{"formula": "Au2InGaTe4", "sg": "I-42m", "xc": "HSE06", "V/N [Å3/atom]": 31.6}
{"formula": "a-HfSiOxNy (Hf:Si = 62:38, O:N = 50:50)", "xc": "r2SCAN+rVV10", "remark": "a learned potential made the glass", "harmonic phonon specific heat at 500 K [J/g·K]": 0.377, "harmonic phonon specific heat at 600 K [J/g·K]": 0.395}